Calculated properties

Formula & Symmetry & Method & Remark & Result \\
\hline
Pb$_{3}$Si$_{4}$C$_{2}$Ge$_{5}$ & R3m & DFT (PBEsol) & - & unit cell volume (hexagonal axes, 42 atoms) 910.3 Å³; volume per atom 21.67 Å³ \\
CsTlCl3 & Fm-3m & MACE-MPA-0 (machine-learned potential) & - & unit cell volume (40 atoms) 1459 Å³ \\
Zr$_{3}$Ta$_{3}$C$_{4}$ & P3m1 & DFT (PBEsol) & - & unit cell volume (10 atoms) 141.2 Å³ \\
VPd$_{2}$ & Cmcm & HSE06 hybrid DFT & doubtful & unit cell volume (Z = 4) 181.1 Å³; volume per atom 15.09 Å³ \\
Tm$_{2}$Mg$_{3}$Ru & P4/mmm & r2SCAN meta-GGA & - & unit cell volume (6 atoms) 136.9 Å³ \\
Rb2FeF5 & Pnma & r2SCAN+U & - & unit cell volume 525.4 Å³; number of formula units Z 4 \\
Cd$_{3}$STe$_{2}$ & P3m1 & PET-OMAD-S (machine-learned potential) & - & unit cell volume (Z = 2) 370.8 Å³ \\
MoRu$_{3}$ & Pm$\bar{3}$m & r2SCAN+rVV10 & - & unit cell volume 55.93 Å³; number of atoms in the cell 4 \\